1. filled β-cristobalite-type CsN$_{2}$Ta: r²SCAN conventional cell volume 701.4 Å³, number of atoms in the cell 32
2. face-centered cubic cobalt: PET-OMat-S (machine-learned potential) conventional cell volume 43.47 Å³, number of atoms in the cell 4